Calculated properties

DFT-LDA predicts that InAl2N3 (Cmc21) has a conventional cell volume of 278.3 Å³ and a number of atoms in the cell of 24.
r2SCAN meta-GGA predicts that Ag2B2TeS3 (C2) has a conventional cell volume of 284.2 Å³ and a number of formula units Z of 2.
r2SCAN meta-GGA gives Tl3La(BO3)4 (R32) a conventional cell volume (hexagonal axes) of 744.6 Å³ and a number of formula units Z of 3.
DFT-LDA predicts that InAlS2 (I212121) has a conventional cell volume of 392.3 Å³ and a number of atoms in the cell of 16.